DFT results

At the r2SCAN with HSE06 band edges level, PtTi on amorphous HfO2 (remark: a learned potential made the glass; doubtful) shows a p-type SBH of 4.09 eV.
At the PET-OMAD-S (machine-learned potential) level, CsCl-type RhAl (remark: without LO-TO splitting) shows a highest Γ-point phonon frequency of 281 1/cm.
According to r2SCAN+rVV10, a film of Au(111) (Fm-3m) on Fe3O4(111) (Fd-3m) has a work of separation of 1.96 J/m², a shortest nearest-neighbour distance across the interface of 2.60 Å and a contact potential of 1.53 eV.
According to r2SCAN, K3Zn2F7 (space group #139) has a total (electronic + ionic) dielectric constant of 7.5.
At the r2SCAN+rVV10 level, AgTaO(SeO3)2 (space group #63) shows an average QTAIM atomic volume of Ag of 19.8 Å^3, an average QTAIM atomic volume of Ta of 9.0 Å^3, an average QTAIM atomic volume of Se of 13.2 Å^3 and an average QTAIM atomic volume of O of 13.7 Å^3.
At the r2SCAN+rVV10 level, Y3GeTe2 (space group Immm) shows a mean Bader effective charge QB of Y of 1.70 e, a mean Bader effective charge QB of Ge of -2.17 e and a mean Bader effective charge QB of Te of -1.47 e.
At the r2SCAN level, ErFe2Si2 (space group #139) shows an erbium 5d density of states at the Fermi energy per eV per erbium atom of 0.33, an iron 3d density of states at the Fermi energy per eV per iron atom of 0.33 and a silicon 3p density of states at the Fermi energy per eV per silicon atom of 0.14.
At the r2SCAN level, Ta3FeRu4 (space group #47) shows a density of states at the Fermi energy including spin-orbit interaction of 0.46 per eV per atom and a cohesive energy with SOC of 6.79 eV atom⁻¹.
At the r2SCAN level, Fe3NiSb12 (space group R-3) shows an EFG tensor eigenvalue Vzz for Fe of 6.44 ×10²¹ V/m², an EFG asymmetry (Fe) of 0.30, an EFG tensor eigenvalue Vzz for Ni of -1.27 ×10²¹ V/m², an EFG asymmetry (Ni) of 0.32, a modulus of the nickel nuclear quadrupole coupling e²Qq/h of 4.99 MHz and a highest nuclear quadrupole resonance frequency of nickel of 2.54 MHz.
At the r2SCAN level, SrGe on InAlP2(001) shows an interfacial energy σ of -0.32 J/m².
At the r2SCAN+rVV10 with HSE06 band edges level, Sb(Sn) in stannite Cu2CdSnTe4 shows a ZPL energy for hole capture by the 0 charge state of 0.36 eV, a reorganization energy for hole capture by the q = 0 defect of 0.07 eV, a photoluminescence peak energy for radiative recombination of a valence-band hole with the defect in charge state 0 of 0.29 eV and a photoluminescence linewidth at 300 K for recombination of a valence-band hole with the defect in charge state 0 of 0.14 eV.
According to HSE06, Li2AgI3 (space group #36) has a calculated VBM–CBM gap of 4.23 eV.
At the r2SCAN level, WIrB4 (space group #187) shows a tungsten 5d occupation number per atom of 4.9, a W 5d-band center vs. EF (occupied states) of -3.41 eV, an iridium 5d occupation number per atom of 7.6, an Ir 5d-band center vs. EF (occupied states) of -4.63 eV, a boron 2p occupation number per atom of 2.5 and a B 2p-band center vs. EF (occupied states) of -5.29 eV.
At the r2SCAN+U level, MgCrSF5 (space group #2) shows a modulus of the sulfur nuclear quadrupole coupling e²Qq/h of 39.2 MHz and a highest nuclear quadrupole resonance frequency of sulfur of 20.4 MHz.
At the r2SCAN+rVV10 level, TlCuTiTe3 (space group #11) shows a thallium 6s occupation number per atom of 1.9, an occupied Tl 6s band centre relative to the VBM of -5.52 eV, a thallium 6p occupation number per atom of 1.1, a copper 3d occupation number per atom of 9.8, an occupied Cu 3d band centre relative to the VBM of -3.03 eV and a titanium 3d occupation number per atom of 2.8.
According to PBEsol, O(i)^0 in SnZnSe2 (space group #59) (32-atom cell, from the pure elements) has a ΔEf of -0.80 eV.